With phonons alone in PBEsol, with the spins held in order, at 300 K, we obtain for tetragonal MnGa<sub>2</sub> (P4/mmm, tetragonal) a phonon-limited electron MFP at 300 K of 5.4 nm and an electron-phonon resistivity ρ<sub>e</sub>-ph at T = 300 K of 27.57 uOhm cm.